r2SCAN + spin-orbit coupling gives CB electrons in Ba3(BO3)As (P6_3/mmc, #194) a thermopower S with 1e+18 carriers/cm³ at 600 K of -669 uV/K, a thermopower S with 1e+19 carriers/cm³ at 600 K of -471 uV/K and a thermopower S with 1e+20 carriers/cm³ at 600 K of -277 uV/K.
r2SCAN + spin-orbit coupling gives CB electrons in WSiO5 (C2/c, #15) a thermopower S with 1e+18 carriers/cm³ at 600 K of -729 uV/K, a thermopower S with 1e+19 carriers/cm³ at 600 K of -531 uV/K, a thermopower S with 1e+20 carriers/cm³ at 600 K of -334 uV/K and a thermopower S with 1e+21 carriers/cm³ at 600 K of -148 uV/K.
r2SCAN + spin-orbit coupling gives CB electrons in Rb2GeSe3 (C2/m, #12) a thermopower S with 1e+18 carriers/cm³ at 600 K of -606 uV/K, a thermopower S with 1e+19 carriers/cm³ at 600 K of -409 uV/K, a thermopower S with 1e+20 carriers/cm³ at 600 K of -220 uV/K and a thermopower S with 1e+21 carriers/cm³ at 600 K of -68 uV/K.
r2SCAN + spin-orbit coupling predicts that CB electrons in Rb3PdF5 (P4/mbm, #127) (remark: The electrons are so heavy that they may hop rather than move in bands, which the calculation assumes) has a thermopower S with 1e+18 carriers/cm³ at 600 K of -802 uV/K, a thermopower S with 1e+19 carriers/cm³ at 600 K of -604 uV/K, a thermopower S with 1e+20 carriers/cm³ at 600 K of -405 uV/K and a thermopower S with 1e+21 carriers/cm³ at 600 K of -199 uV/K.
HSE06 + spin-orbit coupling predicts that CB electrons in LaAsS (Pnma, #62) has a thermopower S with 1e+18 carriers/cm³ at 600 K of -42 uV/K, a thermopower S with 1e+19 carriers/cm³ at 600 K of -124 uV/K and a thermopower S with 1e+20 carriers/cm³ at 600 K of -76 uV/K.
r2SCAN + spin-orbit coupling gives CB electrons in SbB3O6 (C2, #5) a thermopower S with 1e+18 carriers/cm³ at 600 K of -580 uV/K, a thermopower S with 1e+19 carriers/cm³ at 600 K of -383 uV/K, a thermopower S with 1e+20 carriers/cm³ at 600 K of -195 uV/K and a thermopower S with 1e+21 carriers/cm³ at 600 K of -66 uV/K.
r2SCAN + spin-orbit coupling predicts that CB electrons in Ca4Ta6O19 (I23, #197) has a thermopower S with 1e+18 carriers/cm³ at 600 K of -534 uV/K, a thermopower S with 1e+19 carriers/cm³ at 600 K of -337 uV/K, a thermopower S with 1e+20 carriers/cm³ at 600 K of -156 uV/K and a thermopower S with 1e+21 carriers/cm³ at 600 K of -43 uV/K.
r2SCAN + spin-orbit coupling predicts that holes in Y2TiSnO7 (Imma) has a thermopower S with 1e+18 carriers/cm³ at 600 K of 769 uV/K, a thermopower S with 1e+19 carriers/cm³ at 600 K of 571 uV/K, a thermopower S with 1e+20 carriers/cm³ at 600 K of 378 uV/K and a thermopower S with 1e+21 carriers/cm³ at 600 K of 204 uV/K.